{"compound": "NaHF2 (sodium bifluoride)", "space_group": "R-3m", "system": "temp. 300 K", "method": "DFT-r2SCAN", "volumetric heat capacity at constant volume [MJ/(m³ K)]": 2.42}
{"compound": "tetragonal Mn2NiGa", "method": "DFT-r2SCAN", "worst-axis resistivity scaling figure of merit ρ0 × λ [×10⁻¹⁶ Ω m²]": 16.9, "spin polarization of the current [%]": 26}
{"compound": "BaSrFe2O6", "space_group": "Fm-3m", "method": "PET-OMat-S (machine-learned potential)", "isotropic shear modulus μ (Hill approximation) [GPa]": 80.55, "aggregate Young's modulus Y (VRH) [GPa]": 197.4, "maximum zone-centre vibrational frequency of the computational cell [cm-1]": 465.4, "mixing energy relative to BaFeO3 and SrFeO3 in the Pm-3m structure [meV atom⁻¹]": 10.09, "Poisson's ratio (Voigt–Reuss–Hill average)": 0.225, "longitudinal sound speed in the polycrystalline material [km/s]": 6.288}
{"compound": "CsRbSn2O3", "space_group": "R-3m", "system": "pressurized to 6 GPa", "method": "DFT-HSE06", "calculated minimum direct band gap [eV]": 1.227}
{"compound": "MgAg3", "space_group": "P4/mmm", "method": "DFT-r2SCAN", "magnetic moment [μB per atom]": 0.00}
{"compound": "CmIrO4", "space_group": "P21/c", "method": "DFT-r2SCAN", "distance between the nearest iridium and oxygen atoms [angstrom]": 1.93, "Cm–O nearest-neighbor distance [angstrom]": 2.25}
{"compound": "Ti2Ru3Ga", "space_group": "P-3m1", "method": "DFT-r2SCAN", "Fermi-level DOS projected onto Ti 3d orbitals (per eV per Ti atom)": 0.42, "Fermi-level DOS projected onto Ru 4d orbitals (per eV per Ru atom)": 0.49, "Fermi-level DOS projected onto Ga 4s orbitals (per eV per Ga atom)": 0.057, "Fermi-level DOS projected onto Ga 4p orbitals (per eV per Ga atom)": 0.40}
{"compound": "Mg4CdS5(1110) surface", "space_group": "I-4m2", "system": "Mg4CdS5-terminated, with Mg4CdS5 beneath, from the bulk band edges", "method": "DFT-HSE06", "VBM depth below vacuum [eV]": 6.99}
{"compound": "TaNbW6", "space_group": "P4/mmm", "method": "PET-MAD-S 1.6 (machine-learned potential)", "remark": "without LO-TO splitting", "maximum zone-center phonon frequency (no LO-TO splitting) [cm-1]": 224}
{"compound": "CaAu11Sn", "space_group": "C2/m", "method": "DFT-r2SCAN", "free-carrier plasma frequency [eV]": 5.02, "root-mean-square Fermi velocity [×10⁵ m/s]": 8.51, "ρλ [×10⁻¹⁶ Ω m²]": 17.5, "smallest principal plasma frequency [eV]": 4.54, "highest plasma frequency ωp in any direction [eV]": 5.35, "best-axis ρλ [×10⁻¹⁶ Ω m²]": 15.6}
{"compound": "spinel Cu2GeO4", "system": "temp. 600 K", "method": "DFT-r2SCAN", "3rd-order/2nd-order force ratio in percent for thermal displacements with classical statistics": 25, "four-phonon scattering as a percentage of all scattering of heat-carrying phonons": 15, "wave-like tunneling share of κL in percent": 7}
{"compound": "CaF2 (110) on Ba2TiO4 (10-1)", "method": "r2SCAN+rVV10", "separation work [J/m^2]": 0.994, "shortest nearest-neighbor distance across the interface [angstrom]": 2.23, "interface dipole [eV]": -0.292}
{"compound": "Au (111) on RbI (100)", "method": "r2SCAN+rVV10", "remark": "this method failed a lab check: work of separation", "separation work [J/m^2]": 0.458}
{"compound": "Co2FeAl (111) on c-BN (110)", "method": "r2SCAN+rVV10", "shortest nearest-neighbor distance across the interface [angstrom]": 1.97, "interface dipole [eV]": -1.07}
{"compound": "As8Se3", "space_group": "R-3m", "method": "r2SCAN+rVV10", "ε1 at 633 nm": 22, "absorptive part ε2 of the complex permittivity for 633 nm light": 30}
{"compound": "Pd7SnAs2", "space_group": "I4/mmm", "method": "DFT-r2SCAN", "Fermi-level DOS projected onto Pd 4d orbitals (per eV per Pd atom)": 0.42, "Fermi-level DOS projected onto Sn 5s orbitals (per eV per Sn atom)": 0.076, "Fermi-level DOS projected onto Sn 5p orbitals (per eV per Sn atom)": 0.46, "Fermi-level DOS projected onto As 4s orbitals (per eV per As atom)": 0.054, "Fermi-level DOS projected onto As 4p orbitals (per eV per As atom)": 0.60}
{"compound": "BaSr2Sb2", "space_group": "P-3m1", "method": "r2SCAN+rVV10", "electron eff. mass (ab plane) [m₀]": 0.66, "electron effective mass along [001] [m₀]": 0.69}
{"compound": "BaMn2Sn2", "space_group": "I4/mmm", "method": "PBEsol+SOC", "N(E) within ~0.2 eV of EF [states/eV per atom]": 0.408, "largest on-site spin moment [Bohr magnetons]": 3.504, "magnitude of the largest atomic orbital magnetic moment [Bohr magnetons]": 0.029}
{"compound": "TbSb2 (terbium diantimonide)", "space_group": "Cmce", "method": "r2SCAN+rVV10", "elastic constant C44 [GPa]": 35.6, "elastic constant C55 [GPa]": 25.7, "elastic constant C66 [GPa]": 25.8}
{"compound": "Sr2HgSbAs", "space_group": "Cmc21", "method": "r2SCAN+rVV10", "convex hull distance ΔE_hull [meV atom⁻¹]": 3, "cohesion energy [eV per atom]": 3.12, "ρ_calc [g cm⁻³]": 6.19, "spin-orbit-corrected formation energy per atom [eV per atom]": -1.034}
{"compound": "YSc2InN4", "space_group": "R3m", "method": "MACE-MPA-0+D3(BJ) (machine-learned potential)", "lowest Γ-point phonon frequency excluding acoustic modes (imaginary reported as negative) [cm-1]": 93.72}
{"compound": "Li10N3I", "space_group": "P-6m2", "method": "DFT-r2SCAN", "unsigned quadrupole coupling constant (QCC) of I [MHz]": 29.1, "I NQR frequency ν_NQR (highest line) [MHz]": 8.72}
{"compound": "Ba2NCl(10-14) surface", "space_group": "R-3m", "system": "Ba-terminated, with NCl beneath", "method": "r2SCAN+rVV10", "surface energy γ [J/m^2]": 0.40}
{"compound": "TlIBr", "space_group": "I4/mmm", "method": "r2SCAN+rVV10", "Pugh's ratio B/G": 2.99, "longitudinal speed of sound [km/s]": 1.93, "vt [km/s]": 0.93, "mean sound speed [km/s]": 1.04, "Debye temperature θD [K]": 92, "amorphous limit of the lattice thermal conductivity [W m⁻¹ K⁻¹]": 0.19}